{"compound": "Bi2ScIrO8", "space_group": "Cmmm", "method": "DFT (r2SCAN)", "mean Bader basin volume (Bi) [Å³]": 14.7, "mean Bader basin volume (Sc) [Å³]": 8.8, "mean Bader basin volume (Ir) [Å³]": 12.0, "mean Bader basin volume (O) [Å³]": 13.5}
{"compound": "KBeCmF6", "space_group": "P2_1/m", "method": "DFT (r2SCAN)", "mean Bader basin volume (K) [Å³]": 19.6, "mean Bader basin volume (Be) [Å³]": 1.3, "mean Bader basin volume (Cm) [Å³]": 16.2, "mean Bader basin volume (F) [Å³]": 14.8}